DFT results

1. 2D heterostructure MoTeS/PdS2: HSE06 with r²SCAN's spin-orbit shift calculated band gap of PdS2 2.21 eV, calculated band gap of MoTeS 1.49 eV
2. TlBe2VF8 (space group R-3): r²SCAN+U shifted to the HSE06 gap direct-transition absorption onset at α = 1 × 10⁴ cm⁻¹ 6.09 eV, calculated optical absorption onset relative to Eg 2.29 eV, direct-transition absorption onset at α = 10 × 10⁴ cm⁻¹ 7.28 eV, direct optical absorption coefficient α at λ = 589 nm 0.00 per μm, photovoltaic efficiency limit of a 0.5 μm film from direct optical transitions 0.0 %
3. CrLa2O2Se2 (space group P-1): r2SCAN meta-GGA stiffness matrix element C45 -3.0 GPa, stiffness matrix element C46 6.2 GPa, stiffness matrix element C56 0.0 GPa
4. MgAsSe3 (space group C2/m): r²SCAN+rVV10 interlayer slip barrier per unit area 1.59 meV Å⁻², sliding barrier ΔE_slide (larger value if there are two inequivalent gaps) 1.59 meV Å⁻²
5. SrBiS2F (space group P4/nmm): HSE06 hybrid DFT high-frequency dielectric constant 9.78, optical index n 3.13, Δn 1.322, reflectivity below the band gap 0.266, electronic polarizability volume 20.1 Å³ per formula unit
6. Sc2CHF (space group P3m1): r²SCAN+D4 shear modulus 85 GPa, E 208 GPa
7. LuPd3 (space group Pm-3m): rev-vdW-DF2 K0 152 GPa
8. CoFeMn6 (space group P4/mmm): r2SCAN meta-GGA reflectance (λ = 450 nm) 56 %, reflectance (λ = 550 nm) 57 %, reflectance (λ = 633 nm) 57 %, reflectance (λ = 650 nm) 57 %
9. CuPt5P (space group P4/mmm), under biaxial strain of +0.75% in the (001) plane: vdW-DF-C09 calculated energy gap 0.0 eV
10. CaBi2HfO6 (space group R3): DFT (PBEsol) (remark: doubtful) harmonic average of the effective mass of holes over crystal directions 2.405 m_e
11. Sc2Ru4GaAl (space group P4/mmm): r2SCAN meta-GGA formation energy per atom -0.5 eV/atom
12. ZnSrB2O5 (space group C2), T/K = 600: r2SCAN meta-GGA size of cubic forces relative to harmonic forces in per cent for classical thermal motion 20, percent of heat-carrying phonon scattering due to four-phonon processes 29, tunnelling contribution as a percentage of thermal conductivity 28
13. Sn2Co2Ge (space group Fmmm): r2SCAN meta-GGA atomic volume 16 A^3/atom
14. AlS (space group P63/mmc): HSE06 hybrid DFT calculated band gap energy Eg of the free-standing monolayer 2.82 eV
15. Bi2Te (space group I41/amd): r²SCAN+rVV10 ε″ (interband, 3 eV) 14, ε″ (interband, 5 eV) 4.5
16. Ti3PtSe6 (space group R-3): r2SCAN meta-GGA maximum ρλ over the transport axes 40.2 ×10⁻¹⁶ Ω m²
17. Sc2Rh3In (space group P4/mmm): r2SCAN meta-GGA In NQCC (absolute value) 73.8 MHz, max. NQR freq. (In) 12.3 MHz
18. U3PtCs2O12 (space group R-3m): r2SCAN meta-GGA U 5f PDOS per atom integrated over occupied states 2.4, centroid of the occupied U 5f PDOS (E_VBM = 0) -2.45 eV, O 2p PDOS per atom integrated over occupied states 4.6, centroid of the occupied O 2p PDOS (E_VBM = 0) -2.76 eV
19. Al2GeSe (space group I-42d), conduction electrons: r²SCAN with spin–orbit coupling max. power factor/τ (Seebeck magnitude ≥ 100 μV/K, T = 300 K) 6.8 ×10¹⁰ W/(m K² s), max. power factor/τ (Seebeck magnitude ≥ 100 μV/K, T = 900 K) 44 ×10¹⁰ W/(m K² s)
20. MoScN3 (space group Cmcm): r2SCAN meta-GGA ρ_calc 5.022 g/cm³, mean nearest-neighbour distance 1.921 angstrom, a-axis length 3.315 angstrom, lattice constant b 12.64 angstrom, cell length c 5.772 angstrom, average nearest-neighbor distance at the 7-coordinate Sc site 2.291 angstrom
21. CsSbS2 (space group P21/c), on the r2SCAN+rVV10 structure: HISS calculated energy gap 3.0 eV
22. C4H16Mn2N2O14P2 (space group P21/c): r²SCAN+U+rVV10 shifted to the HSE06 gap index of refraction along b at a wavelength of 589 nm 1.58, refractive index at 589 nm in a direction 24° from the a axis 1.59, refractive index at 36° from [001] at a wavelength of 589 nm 1.66
23. TiNp2K3S6 (space group C2/m): r²SCAN shifted to the HSE06 gap calculated optical absorption onset relative to Eg 0.26 eV, direct-transition absorption onset at α = 10 × 10⁴ cm⁻¹ 1.45 eV, photovoltaic efficiency limit of a 0.5 μm film from direct optical transitions 25.5 %
24. Li3Cr2(CO3)2(PO4)2 (space group P1): r²SCAN+U first-neighbor distance r(C–O) 1.22 angstrom, first-neighbor distance r(P–O) 1.52 angstrom, first-neighbor distance r(Cr–O) 1.87 angstrom, first-neighbor distance r(Li–O) 1.88 angstrom